First-principles data

Q: What does GGA-PBEsol give for AsCdPPb (No. 24)?
A: The unit cell volume is 447.8 Å³ and the number of atoms in the cell is 16.

Task: estimate the r2SCAN+rVV10 result for Hg₂INaO₂ (No. 180).
Answer: cell volume (Z = 3) 380.9 Å³

Task: estimate the r²SCAN result for YInCO (R-3m).
Answer: unit-cell volume (hexagonal axes) 376.2 Å³, number of atoms in the cell 24 and volume per atom 15.67 Å³

Task: estimate the GGA-PBEsol result for Mn₄SSe₃ (No. 38) (remark: not the ground state).
Answer: unit-cell volume 376.2 Å³ and number of atoms in the cell 16